We ran HSE06 with spin–orbit coupling on free carriers (electrons) in high-BaSi2O5 and found that its Seebeck coefficient S at T = 300 K and doping concentration 1e+18 cm⁻³ is -398 μV K⁻¹ and its Seebeck coefficient S at T = 300 K and doping concentration 1e+19 cm⁻³ is -207 μV K⁻¹.

When TiPt5Si [P4/mmm] is calculated with r2SCAN, the CIELAB lightness is 81, the CIELAB a* is 2, the b* value is -5 and the CIE 1976 a,b chroma is 6.

When monoclinic IrAsTe4 [P2/m] is calculated with r2SCAN+rVV10, the bare Drude plasma energy is 4.53 eV, the unscreened plasma energy (minimum over polarisation directions) is 4.20 eV, the lowest plasmon energy ħω_pl is 18.98 eV, the solar absorptivity of the opaque material is 41 %, the visible light transmittance of a 10 nm film is 14 % and the hyperbolic spectral bandwidth Δ(ħω) is 0.00 eV.

When Rb2WBr5Cl [Fmm2] is calculated with r2SCAN+U+rVV10 shifted to the HSE06 gap, the calculated onset energy in excess of the band gap Eg is 0.70 eV, the optical absorption edge at 10 μm⁻¹ (direct transitions only) is 3.40 eV, the linear absorption coefficient (direct transitions, 589 nm) is 4.5 per μm and the ideal solar cell efficiency for a 0.5 μm thick absorber with direct absorption only is 17.5 %.

When a film of orthorhombic AuSn4 (001) on rhombohedral antimony telluride (0001) is calculated with r2SCAN+rVV10, the shortest interatomic distance across the interface is 3.09 Å and the dipole potential step across the interface is -0.0427 eV.

When a tetragonal Ti2Sc2Ge2N(100) slab [I4/mmm] (6.0 Å film) is calculated with r2SCAN, the average nearest-neighbor distance is 2.317 Å, the extent of the slab's atomic coordinates along the surface normal is 4.355 Å and the shortest nearest-neighbor distance is 1.996 Å.

We ran r2SCAN on orthorhombic MgB2O4 [Pbcn] (at 600 K) and found that its cubic anharmonic force as a percentage of the harmonic force at classical thermal displacements is 18, its percentage contribution of four-phonon processes to the scattering of heat-carrying phonons is 19 and its percentage of lattice thermal conductivity from wave-like tunnelling is 20.

When a monoclinic InAu8(100) slab [C2/m] (17.2 Å film) is calculated with r2SCAN, the surface energy is 1.0 J/m^2.